Simulation summary

Task: estimate the r²SCAN result for Zn2SiS4 in I-42m.
Answer: unit cell volume (Z = 2) 289.5 Å³